Formula; Symmetry; System; Method; Remark; Result
Ni3CuO4; #65; -; HSE; -; calculated VBM–CBM gap 2.49 eV
CoKO2; #129; +2% biaxial strain in the (001) plane; HSE; "not the ground state; doubtful: two programs disagree under PBEsol; without LO-TO splitting"; highest phonon wavenumber at q = 0 (without LO–TO splitting) 813 1/cm
Gd6TeO12; #148; -; r²SCAN; -; "energy above the convex hull 0.0 meV atom⁻¹; atomisation energy per atom 6.47 eV per atom; D_calc 7.78 g/cm3; energy of formation including the spin-orbit interaction -3.285 eV per atom"
HgCu2SrBa2O6; #123; -; r2SCAN+U; -; "energy above the convex hull 3 meV atom⁻¹; D_calc 6.56 g/cm3; energy of formation including the spin-orbit interaction -1.928 eV per atom"